Simulation summary

| formula | symmetry | theory | result |
|---|---|---|---|
| SnHfSrRaO₆ | F4̄3m, No. 216 | r²SCAN shifted to the HSE06 gap | long-wavelength limit of the optical refractive index n_∞ 1.97; ion-clamped dielectric constant 3.87; refractive index at a wavelength of 589 nm 2.00; Abbe value 45; direct-transition absorption onset at α = 1 × 10⁴ cm⁻¹ 5.91 eV; calculated energy difference ΔE (absorption onset minus band gap) 0.34 eV |
| ZnK₃RbSb₂ | P6₃/mmc, No. 194 | r²SCAN+rVV10 shifted to the HSE06 gap | long-wavelength limit of the optical refractive index n_∞ 2.45; ion-clamped dielectric constant 6.02; refractive index at a wavelength of 589 nm 3.20; birefringence in the long-wavelength limit 0.617; refractive-index anisotropy at 589 nm 1.463; direct-transition absorption onset at α = 1 × 10⁴ cm⁻¹ 1.91 eV |
| C16H14MnN3O4 | P-1 | r²SCAN+rVV10 shifted to the HSE06 gap | long-wavelength limit of the optical refractive index n_∞ 1.85; ion-clamped dielectric constant 3.41; refractive index at a wavelength of 589 nm 1.91; birefringence in the long-wavelength limit 0.271; refractive-index anisotropy at 589 nm 0.327; Abbe value 16 |
| Cs2Hg2UTe4 | P2/m | r²SCAN+rVV10 shifted to the HSE06 gap | long-wavelength limit of the optical refractive index n_∞ 2.71; ion-clamped dielectric constant 7.33; refractive index at a wavelength of 589 nm 3.46; birefringence in the long-wavelength limit 0.498; refractive-index anisotropy at 589 nm 1.402; direct-transition absorption onset at α = 1 × 10⁴ cm⁻¹ 1.94 eV |
| Bi3Al5O12 | Ia-3d | r²SCAN shifted to the HSE06 gap + SOC | long-wavelength limit of the optical refractive index n_∞ 2.16; ion-clamped dielectric constant 4.68; refractive index at a wavelength of 589 nm 2.24; Abbe value 20; direct-transition absorption onset at α = 1 × 10⁴ cm⁻¹ 3.99 eV; calculated energy difference ΔE (absorption onset minus band gap) 0.16 eV |
| SrCaSe2 | P4/mmm | r²SCAN+rVV10 shifted to the HSE06 gap | long-wavelength limit of the optical refractive index n_∞ 2.21; ion-clamped dielectric constant 4.89; refractive index at a wavelength of 589 nm 2.32; birefringence in the long-wavelength limit 0.001; refractive-index anisotropy at 589 nm 0.002; Abbe value 15 |
| Li₇N₂I | R3m, No. 160 | r²SCAN shifted to the HSE06 gap | long-wavelength limit of the optical refractive index n_∞ 2.09; ion-clamped dielectric constant 4.36; refractive index at a wavelength of 589 nm 2.21; birefringence in the long-wavelength limit 0.028; refractive-index anisotropy at 589 nm 0.033; Abbe value 11 |
| BeK₂Te₂ | Ibam, No. 72 | r²SCAN+rVV10 shifted to the HSE06 gap | long-wavelength limit of the optical refractive index n_∞ 2.16; ion-clamped dielectric constant 4.65; refractive index at a wavelength of 589 nm 2.28; birefringence in the long-wavelength limit 0.104; refractive-index anisotropy at 589 nm 0.125; Abbe value 13 |